Compound & Space group & Case & Functional & Remark & Result \\
\hline
Ag2Ga2Se3S & C2 & hole carriers & r2SCAN+SOC & The undoped crystal's own electrons and holes change the coefficient by 10 μV/K or more up to 10¹⁸ per cm³ at 900 K, and the second set's often at heavier doping and lower temperature too. Those values hang on the gap, and on giving electrons and holes the same relaxation time. r2SCAN usually makes a gap too narrow. HSE06 gives these bands a gap of 1.61 eV & maximum PF/τ at 300 K 13 ×10¹⁰ W/(m K² s); maximum PF/τ at 600 K 30 ×10¹⁰ W/(m K² s); maximum PF/τ at 900 K 41 ×10¹⁰ W/(m K² s) \\
KSn2Cl5 & I4/mcm & n-type carriers & r2SCAN+SOC & - & maximum power factor per unit relaxation time (PF/τ) for Seebeck magnitudes ≥ 100 μV/K at 300 K 7.6 ×10¹⁰ W/(m K² s) \\
Ba2Sn & Pnma & electrons & HSE06+SOC & - & maximum power factor per unit relaxation time (PF/τ) for Seebeck magnitudes ≥ 100 μV/K at 300 K 2.4 ×10¹⁰ W/(m K² s); maximum power factor per unit relaxation time (PF/τ) for Seebeck magnitudes ≥ 100 μV/K at 600 K 6.8 ×10¹⁰ W/(m K² s); maximum power factor per unit relaxation time (PF/τ) for Seebeck magnitudes ≥ 100 μV/K at 900 K 19 ×10¹⁰ W/(m K² s) \\
SrBiBS4 & C2/m & electrons & HSE06+SOC & - & maximum PF/τ at 300 K 22 ×10¹⁰ W/(m K² s); maximum PF/τ at 600 K 42 ×10¹⁰ W/(m K² s); maximum PF/τ at 900 K 63 ×10¹⁰ W/(m K² s) \\